compound	symmetry	method	reflectivity at 450 nm [%]	reflectivity at 550 nm [%]	reflectivity at 633 nm [%]	reflectivity at 650 nm [%]
MoScTi2	P4/mmm, #123	r2SCAN meta-GGA	52	54	51	51
CaMg2In2	I4/mmm	r2SCAN meta-GGA	54	56	69	70